Simulation summary

1. BaSrSi4O4N4 (P1, triclinic): r²SCAN (remark: signs depend on the cell's orientation) Pockels coefficient (r32) 0.36 pm/V, Pockels coefficient (r12) -0.36 pm/V, Pockels coefficient (r61) -0.33 pm/V, Pockels coefficient (r23) -0.33 pm/V, Pockels coefficient (r33) -0.31 pm/V, Pockels coefficient (r43) 0.20 pm/V